Compound & Symmetry & System & Method & Remark & Result \\
\hline
Cs$_{2}$AuRhCl$_{6}$ & No. 225 & - & GGA-PBEsol & - & cell volume per atom 25 Å^3/atom \\
SrAl$_{2}$Sb$_{2}$O$_{7}$ & No. 155 & Li$_{\mathrm{Sr}}$ center, in the growth that favours it most & r2SCAN with HSE06 band edges & further charges may be stable & defect formation energy at the valence band maximum (q = 0) 3.49 eV; defect formation energy at the valence band maximum (q = -1) 4.72 eV \\
corundum-type Ti2O3 & R-3c & H substituting for O, 16.7% H & r2SCAN+rVV10 & doubtful: the average over energy may be far from the value at the Fermi level itself, and can even change the other way & density of states within about 0.4 eV of the Fermi energy 0.496 states/eV per atom \\
CaSnSb & No. 129 & - & r2SCAN+rVV10 & - & volume-normalised absorption cross-section of a small spherical particle in water over 400–700 nm 19 μm²/μm³; volume-normalised absorption cross-section of a small spherical particle in water over 700–1350 nm 6.8 μm²/μm³ \\
Zn$_{2}$MnNbO$_{6}$ & No. 1 & - & r2SCAN+U shifted to the HSE06 gap & - & refractive index n (λ → ∞) 2.22; ion-clamped dielectric constant 4.95; optical constant n at 589 nm 2.31; birefringence Δn at long wavelengths 0.159; optical birefringence at 589 nm 0.188; Abbe number (ν$_{d}$) 17 \\
Ca$_{2}$MgSbAs & No. 36 & - & r2SCAN+rVV10 and r2SCAN & - & Raman shift Δν̃ of the most intense peak 136 cm-1; area percentage of the strongest Raman peak 17; scattering efficiency per unit path length and solid angle of the strongest Raman peak 510 ×10⁻⁹ per cm per sr; combined scattering efficiency of all Raman-active modes 3100 ×10⁻⁹ per cm per sr; average electronic permittivity ε$_{el}$ 8.41 \\
PtV$_{2}$S$_{6}$ & No. 12 & - & r2SCAN+rVV10 & - & mean Pt Bader volume 18.0 Å³; mean V Bader volume 8.3 Å³; mean S Bader volume 20.6 Å³ \\
magnesium oxide & - & Mn$_{\mathrm{Mg}}$ center & HSE & - & zero-phonon line for electron capture in charge state +1 3.97 eV; Franck–Condon shift for electron capture at charge +1 1.82 eV; mean energy of the phonons coupled to electron capture by a center of charge +1 76 meV; Huang–Rhys factor S (lower bound, electron capture, q = +1) 24.1; classical NMP barrier (e⁻ capture, initial charge state +1) 0.64 eV; emission maximum assuming radiative electron capture by a center of charge +1 2.15 eV \\
LiBa2AlGe2 & Ibam & - & r2SCAN+rVV10 & - & E$_{f}$ -0.6 eV atom⁻¹ \\
lutetium molybdate & No. 15 & at 600 K & r²SCAN & - & lattice contribution to the thermal conductivity along a within one grain of size 100 nm 1.1 W m⁻¹ K⁻¹; lattice contribution to the thermal conductivity along b within one grain of size 100 nm 1.2 W m⁻¹ K⁻¹; κ$_{L}$ along c in a single 100 nm grain 1.1 W m⁻¹ K⁻¹ \\
Al$_{2}$TeSe$_{2}$ & No. 109 & Te$_{\mathrm{Al}}$ center & r2SCAN+rVV10 with HSE06 band edges & further charges may be stable & number of unpaired electrons in the +1 charge state 0.00; number of unpaired electrons in the 0 charge state 1; number of unpaired electrons in the -1 charge state 0.00; number of unpaired electrons in the -3 charge state 0.00 \\
Bi$_{2}$S$_{2}$Te & No. 12 & - & LDA (VWN) & - & computed minimum vertical band gap 1.052 eV \\